MoMn₃B₄ (space group No. 6) was studied in r2SCAN meta-GGA, where its atomic volume equals 9.1 Å³ per atom.